formula & symmetry & method & unit cell volume [Å³] & number of atoms in the cell \\
\hline
CoCu2 & #139 & PBE & 69.81 & 6 \\